Simulation summary

1. AgInTeS (No. 9), CB electrons: r²SCAN+SOC (remark: The undoped crystal's own electrons and holes change the coefficient by 10 μV/K or more up to 10¹⁸ per cm³ at 900 K, and the second set's often at heavier doping and lower temperature too. Those values hang on the gap, and on giving electrons and holes the same relaxation time. r2SCAN usually makes a gap too narrow. HSE06 gives these bands a gap of 1.09 eV) highest power factor over relaxation time (300 K) 1.2 ×10¹⁰ W/(m K² s), highest power factor over relaxation time (600 K) 3.3 ×10¹⁰ W/(m K² s), highest power factor over relaxation time (900 K) 6.0 ×10¹⁰ W/(m K² s)
2. monoclinic Li3BN2, CB electrons: r²SCAN+SOC highest power factor over relaxation time (300 K) 9.0 ×10¹⁰ W/(m K² s), highest power factor over relaxation time (600 K) 23 ×10¹⁰ W/(m K² s), highest power factor over relaxation time (900 K) 40 ×10¹⁰ W/(m K² s)
3. HgCd2SeS2 (No. 36), CB electrons: HSE06+SOC highest power factor over relaxation time (300 K) 1.4 ×10¹⁰ W/(m K² s), highest power factor over relaxation time (600 K) 3.8 ×10¹⁰ W/(m K² s), highest power factor over relaxation time (900 K) 6.8 ×10¹⁰ W/(m K² s)
4. LuAlO3 (No. 62), hole transport: r²SCAN+SOC (remark: The holes are so heavy that they may hop rather than move in bands, which the calculation assumes) highest power factor over relaxation time (300 K) 13 ×10¹⁰ W/(m K² s), highest power factor over relaxation time (600 K) 14 ×10¹⁰ W/(m K² s), highest power factor over relaxation time (900 K) 13 ×10¹⁰ W/(m K² s)